## NbCoRu2 (Amm2)
r2SCAN results
V<sub>zz</sub> at the Co nucleus: 3.68 ×10²¹ V/m²
(V<sub>xx</sub> − V<sub>yy</sub>)/V<sub>zz</sub> at the Co site: 0.35
unsigned quadrupole coupling constant (QCC) of Co: 37.4 MHz
highest pure quadrupole resonance frequency of cobalt: 7.91 MHz

## Nb<sub>3</sub>InBi<sub>5</sub> (#191)
r2SCAN+rVV10 results
V<sub>zz</sub> at the Nb nucleus: -13.1 ×10²¹ V/m²
(V<sub>xx</sub> − V<sub>yy</sub>)/V<sub>zz</sub> at the Nb site: 0.56
unsigned quadrupole coupling constant (QCC) of Nb: 101 MHz
highest pure quadrupole resonance frequency of niobium: 16.4 MHz
V<sub>zz</sub> at the In nucleus: -1.39 ×10²¹ V/m²
(V<sub>xx</sub> − V<sub>yy</sub>)/V<sub>zz</sub> at the In site: 0.00

## Ag8Te2S (C2/m)
r2SCAN results
V<sub>zz</sub> at the Te nucleus: 20.0 ×10²¹ V/m²
(V<sub>xx</sub> − V<sub>yy</sub>)/V<sub>zz</sub> at the Te site: 0.81
V<sub>zz</sub> at the S nucleus: -5.32 ×10²¹ V/m²
(V<sub>xx</sub> − V<sub>yy</sub>)/V<sub>zz</sub> at the S site: 0.80
unsigned quadrupole coupling constant (QCC) of S: 8.92 MHz
highest pure quadrupole resonance frequency of sulfur: 4.92 MHz

## V4Zn2CN (P-3m1)
r2SCAN results
V<sub>zz</sub> at the N nucleus: 0.20 ×10²¹ V/m²
(V<sub>xx</sub> − V<sub>yy</sub>)/V<sub>zz</sub> at the N site: 0.48
unsigned quadrupole coupling constant (QCC) of N: 0.098 MHz
highest pure quadrupole resonance frequency of nitrogen: 0.085 MHz

## NiSbAs (#31)
r2SCAN results
V<sub>zz</sub> at the Ni nucleus: 0.64 ×10²¹ V/m²
(V<sub>xx</sub> − V<sub>yy</sub>)/V<sub>zz</sub> at the Ni site: 0.15
unsigned quadrupole coupling constant (QCC) of Ni: 2.52 MHz
highest pure quadrupole resonance frequency of nickel: 1.26 MHz
V<sub>zz</sub> at the Sb nucleus: 8.06 ×10²¹ V/m²
(V<sub>xx</sub> − V<sub>yy</sub>)/V<sub>zz</sub> at the Sb site: 0.65

## Y<sub>3</sub>MgNi<sub>14</sub> (#160)
r2SCAN results
V<sub>zz</sub> at the Mg nucleus: 0.48 ×10²¹ V/m²
(V<sub>xx</sub> − V<sub>yy</sub>)/V<sub>zz</sub> at the Mg site: 0.00
unsigned quadrupole coupling constant (QCC) of Mg: 2.32 MHz
highest pure quadrupole resonance frequency of magnesium: 0.696 MHz

## BaMg<sub>4</sub>Si<sub>3</sub> (#123)
r2SCAN results
V<sub>zz</sub> at the Ba nucleus: 7.95 ×10²¹ V/m²
(V<sub>xx</sub> − V<sub>yy</sub>)/V<sub>zz</sub> at the Ba site: 0.00
unsigned quadrupole coupling constant (QCC) of Ba: 45.4 MHz
highest pure quadrupole resonance frequency of barium: 22.7 MHz
V<sub>zz</sub> at the Mg nucleus: 0.25 ×10²¹ V/m²
(V<sub>xx</sub> − V<sub>yy</sub>)/V<sub>zz</sub> at the Mg site: 0.52

## Rh<sub>3</sub>Sb<sub>2</sub>Te<sub>2</sub> (#14)
r2SCAN results
V<sub>zz</sub> at the Sb nucleus: 26.8 ×10²¹ V/m²
(V<sub>xx</sub> − V<sub>yy</sub>)/V<sub>zz</sub> at the Sb site: 0.22
unsigned quadrupole coupling constant (QCC) of Sb: 351 MHz
highest pure quadrupole resonance frequency of antimony: 104 MHz
V<sub>zz</sub> at the Te nucleus: -14.1 ×10²¹ V/m²
(V<sub>xx</sub> − V<sub>yy</sub>)/V<sub>zz</sub> at the Te site: 0.09

## CsCO<sub>3</sub> (#14)
r2SCAN results
V<sub>zz</sub> at the Cs nucleus: 5.71 ×10²¹ V/m²
(V<sub>xx</sub> − V<sub>yy</sub>)/V<sub>zz</sub> at the Cs site: 0.77
unsigned quadrupole coupling constant (QCC) of Cs: 0.474 MHz
highest pure quadrupole resonance frequency of cesium: 0.095 MHz
V<sub>zz</sub> at the C nucleus: -3.02 ×10²¹ V/m²
(V<sub>xx</sub> − V<sub>yy</sub>)/V<sub>zz</sub> at the C site: 0.48

## W4Mo3Cr (P4/mmm)
r2SCAN results
V<sub>zz</sub> at the Cr nucleus: -1.80 ×10²¹ V/m²
(V<sub>xx</sub> − V<sub>yy</sub>)/V<sub>zz</sub> at the Cr site: 0.00
unsigned quadrupole coupling constant (QCC) of Cr: 6.52 MHz
highest pure quadrupole resonance frequency of chromium: 3.26 MHz

## Sc<sub>4</sub>Mo<sub>2</sub>C<sub>3</sub>S<sub>3</sub> (#15)
r2SCAN results
V<sub>zz</sub> at the Mo nucleus: 5.56 ×10²¹ V/m²
(V<sub>xx</sub> − V<sub>yy</sub>)/V<sub>zz</sub> at the Mo site: 0.62
unsigned quadrupole coupling constant (QCC) of Mo: 2.96 MHz
highest pure quadrupole resonance frequency of molybdenum: 0.833 MHz

## TlBeB3O6 (Pna21)
r2SCAN results
V<sub>zz</sub> at the Tl nucleus: 9.71 ×10²¹ V/m²
(V<sub>xx</sub> − V<sub>yy</sub>)/V<sub>zz</sub> at the Tl site: 0.61
V<sub>zz</sub> at the Be nucleus: -0.193 ×10²¹ V/m²
(V<sub>xx</sub> − V<sub>yy</sub>)/V<sub>zz</sub> at the Be site: 0.65
unsigned quadrupole coupling constant (QCC) of Be: 0.247 MHz
highest pure quadrupole resonance frequency of beryllium: 0.132 MHz

## Rb<sub>4</sub>K<sub>2</sub>In<sub>2</sub>O<sub>5</sub> (#12)
r2SCAN results
V<sub>zz</sub> at the K nucleus: 2.30 ×10²¹ V/m²
(V<sub>xx</sub> − V<sub>yy</sub>)/V<sub>zz</sub> at the K site: 0.62
unsigned quadrupole coupling constant (QCC) of K: 3.36 MHz
highest pure quadrupole resonance frequency of potassium: 1.78 MHz
V<sub>zz</sub> at the In nucleus: 10.8 ×10²¹ V/m²
(V<sub>xx</sub> − V<sub>yy</sub>)/V<sub>zz</sub> at the In site: 0.42

## YMn4Fe8 (I4/mmm)
r2SCAN results
V<sub>zz</sub> at the Y nucleus: 4.59 ×10²¹ V/m²
(V<sub>xx</sub> − V<sub>yy</sub>)/V<sub>zz</sub> at the Y site: 0.00
V<sub>zz</sub> at the Mn nucleus: 4.71 ×10²¹ V/m²
(V<sub>xx</sub> − V<sub>yy</sub>)/V<sub>zz</sub> at the Mn site: 0.20
unsigned quadrupole coupling constant (QCC) of Mn: 37.6 MHz
highest pure quadrupole resonance frequency of manganese: 11.2 MHz

## Cs3Rb2Cl3F2 (I4/mmm)
r2SCAN+rVV10 results
V<sub>zz</sub> at the Rb nucleus: 7.72 ×10²¹ V/m²
(V<sub>xx</sub> − V<sub>yy</sub>)/V<sub>zz</sub> at the Rb site: 0.00
unsigned quadrupole coupling constant (QCC) of Rb: 24.9 MHz
highest pure quadrupole resonance frequency of rubidium: 12.5 MHz
V<sub>zz</sub> at the F nucleus: -0.20 ×10²¹ V/m²
(V<sub>xx</sub> − V<sub>yy</sub>)/V<sub>zz</sub> at the F site: 0.00

## Ce<sub>2</sub>Br<sub>5</sub>Cl (#6)
r2SCAN+U results
V<sub>zz</sub> at the Cl nucleus: -5.32 ×10²¹ V/m²
(V<sub>xx</sub> − V<sub>yy</sub>)/V<sub>zz</sub> at the Cl site: 0.29
unsigned quadrupole coupling constant (QCC) of Cl: 10.5 MHz
highest pure quadrupole resonance frequency of chlorine: 5.33 MHz